Simulation summary

With DFT-r2SCAN, we obtain for calcium oxide (CaO2) (space group Pna21) (calculated at 300 K) a median free path (heat carriers) of 15 nm, a median speed (heat carriers) of 3.6 km/s and a median lifetime (heat carriers) of 4.0 ps. Calculations on Pt 4f core-level photoemission in nickel platinum silicide (NiPtSi2) (space group P21/m) (reference: platinum, in space group 225) with DFT-r2SCAN yield a binding energy from the Fermi level of 73.06 eV, a binding energy shift of 1.99 eV, an initial state part of the shift of 1.20 eV and a screening part of the shift of 0.79 eV.